Computed values

r2SCAN meta-GGA gives the (21-34) surface of La6WO12 [R-3] (ending in 2 O over La6WO8) a γ_surf of 0.94 J/m^2.
r2SCAN+rVV10 predicts that 2H-MoTe2 has a 1D u_rms(Mo) at 298 K of 0.076 Å and a 1D u_rms(Te) at 298 K of 0.081 Å.